CrMnCoSi (F-43m) by r2SCAN → cell volume V 187.2 Å³, number of formula units Z 4
NbRh2Co (Ama2) by r2SCAN (remark: doubtful: the cells may be in different spin or electronic states, so their differences needn't come from the stated change) → unit-cell volume (Z = 4) 218.1 Å³
Zn<sub>2</sub>NiFe<sub>3</sub>O<sub>8</sub> (C2/m) by r²SCANh → conventional cell volume 291.8 Å³, number of formula units Z 2
CaIr<sub>5</sub> (P6/mmm) by r2SCAN → volume of the conventional unit cell 104.2 Å³, number of formula units Z 1, volume per atom 17.37 Å³
PtCu<sub>2</sub>Be<sub>8</sub>Zn (R3m) by r2SCAN → unit cell volume (hexagonal axes, 36 atoms) 334.8 Å³, volume per atom 9.300 Å³
RbY<sub>2</sub>TlSe<sub>4</sub> (P-6m2) by MACE-MPA-0 (machine-learned potential) → unit cell volume (8 atoms) 246.3 Å³
CaSn<sub>3</sub>S<sub>4</sub> (Pm-3m) by PBE → conventional cell volume (Z = 1) 196.1 Å³
MnVO4 (Cmmm) by r²SCAN+U → unit cell volume (Z = 2) 115.0 Å³, volume per atom 9.580 Å³